Cs2AsTe3 (space group P2_1/c, No. 14), neutral missing arsenic atom, 24-site supercell
functional: PBEsol+D3(BJ)
total spin magnetic moment of the cell: 1 μ_B
largest single-site spin moment (m_max): 0.246 μ_B

CoLaSb2 (space group P4/nmm, No. 129), neutral missing lanthanum atom, 32-site supercell
functional: r2SCAN
remark: doubtful
total spin magnetic moment of the cell: 11.71 μ_B

In2Ba2O5 (space group C2/m, No. 12), substitutional potassium on the barium site, x_K = 25%
functional: r2SCAN
total spin magnetic moment of the cell: 1 μ_B
largest single-site spin moment (m_max): 0.548 μ_B

InOsBa2O6 (space group Fm-3m, No. 225), substitutional sodium on the barium site, sublattice concentration 1/6
functional: r2SCAN
remark: not the ground state
total spin magnetic moment of the cell: 8 μ_B
largest single-site spin moment (m_max): 1.498 μ_B

AlSCl (space group P2_1/m, No. 11), neutral interstitial chlorine, 48-site supercell
functional: OFR2
remark: doubtful
total spin magnetic moment of the cell: 0.000 μ_B
largest single-site spin moment (m_max): 0.000 μ_B

ScInN2 (space group Pmc21), neutral N vacancy (site 2 of 2), 32-atom cell
functional: r2SCAN
total spin magnetic moment of the cell: 1 μ_B
largest single-site spin moment (m_max): 0.071 μ_B

B2 AlCo (space group Pm-3m, No. 221), substitutional hafnium on the aluminum site, x_Hf = 12.5%
functional: r²SCAN+rVV10
remark: doubtful
total spin magnetic moment of the cell: 1.931 μ_B

Hg2Zn2Se3Te (space group R3m), Sb substituting for Te, 1 in 4
functional: LDA
remark: doubtful: the moment doesn't fit the electron count, so bands are partly filled on this k-mesh
total spin magnetic moment of the cell: 0.670 μ_B
largest single-site spin moment (m_max): 0.218 μ_B

Tl2HgGeBr6 (space group R3), Pb substituting for Tl (site 1 of 2), 1 in 6
functional: PBEsol
remark: doubtful
total spin magnetic moment of the cell: 0.108 μ_B
largest single-site spin moment (m_max): 0.033 μ_B

Al5ScN6 (space group P3m1, No. 156), neutral missing nitrogen atom (site 2 of 6), 48-site supercell
functional: PBEsol
total spin magnetic moment of the cell: 1 μ_B
largest single-site spin moment (m_max): 0.101 μ_B

Fe4TaHf (space group F-43m, No. 216), neutral missing hafnium atom, 24-site supercell
functional: HSE06
remark: doubtful
total spin magnetic moment of the cell: 31.99 μ_B

Zn7CdS7Se (space group P3m1, No. 156), substitutional phosphorus on the selenium site, sublattice concentration 1/4
functional: r2SCAN
remark: doubtful: the moment doesn't fit the electron count, so bands are partly filled on this k-mesh
total spin magnetic moment of the cell: 0.778 μ_B
largest single-site spin moment (m_max): 0.263 μ_B

CsRbHCl (space group R3m), neutral Cs interstitial, 28-atom cell
functional: r2SCAN
total spin magnetic moment of the cell: 1 μ_B
largest single-site spin moment (m_max): 0.035 μ_B

VZrSi2O7 (space group C2, No. 5), neutral interstitial zirconium, 33-site supercell
functional: r2SCAN
total spin magnetic moment of the cell: 7 μ_B
largest single-site spin moment (m_max): 2.629 μ_B

ZnGeO3 ilmenite, substitutional silver on the germanium site, sublattice concentration 1/8
functional: PBEsol
total spin magnetic moment of the cell: 1 μ_B
largest single-site spin moment (m_max): 0.344 μ_B

GaAl6BN8 (space group F-43m), neutral Li interstitial, 32-atom cell
functional: mBJ
remark: doubtful: the moment doesn't fit the electron count, so bands are partly filled on this k-mesh
total spin magnetic moment of the cell: 0.889 μ_B
largest single-site spin moment (m_max): 0.258 μ_B

AlMn (space group Pm-3m, No. 221)
functional: PBEsol
remark: doubtful
total spin magnetic moment of the cell: 29.55 μ_B

WMg3O6 (space group P2_1/c, No. 14), substitutional tantalum on the tungsten site, sublattice concentration 1/4
functional: revTPSS
total spin magnetic moment of the cell: 1 μ_B
largest single-site spin moment (m_max): 0.170 μ_B

PbFrF3 (space group Pm-3m, No. 221), substitutional indium on the lead site, sublattice concentration 1/7
functional: r²SCAN+rVV10
total spin magnetic moment of the cell: 1 μ_B
largest single-site spin moment (m_max): 0.243 μ_B

AlGaAs2 (space group P3m1, No. 156), neutral missing gallium atom (site 1 of 3), 48-site supercell
functional: mBEEF
remark: doubtful: the moment doesn't fit the electron count, so bands are partly filled on this k-mesh
total spin magnetic moment of the cell: 1.222 μ_B
largest single-site spin moment (m_max): 0.283 μ_B

HgZn2Se2Te (space group P3m1), Fe substituting for Zn (next to 4 Se), 1 in 8
functional: PBEsol
remark: doubtful: the moment doesn't fit the electron count, so bands are partly filled on this k-mesh
total spin magnetic moment of the cell: 4.111 μ_B
largest single-site spin moment (m_max): 3.233 μ_B

tetragonal TiSrO3 (space group I4/mcm, No. 140), substitutional barium on the titanium site, sublattice concentration 1/8
functional: PBEsol
total spin magnetic moment of the cell: 2 μ_B
largest single-site spin moment (m_max): 0.275 μ_B

MgZn7O8 (space group Cm), neutral Zn vacancy (site 5 of 7), 32-atom cell
functional: r²SCAN+rVV10
remark: doubtful: the moment doesn't fit the electron count, so bands are partly filled on this k-mesh
total spin magnetic moment of the cell: 1.75 μ_B
largest single-site spin moment (m_max): 0.416 μ_B

stannite HgCu2SiTe4, substitutional tungsten on the mercury site, sublattice concentration 1/4
functional: PBEsol
remark: doubtful: the moment doesn't fit the electron count, so bands are partly filled on this k-mesh
total spin magnetic moment of the cell: 1.642 μ_B
largest single-site spin moment (m_max): 0.823 μ_B